Simulation summary

Ca4LaGa5 (P4/mmm, tetragonal); r2SCAN meta-GGA; permittivity at 633 nm (ε1): -11; permittivity at 633 nm (ε2): 17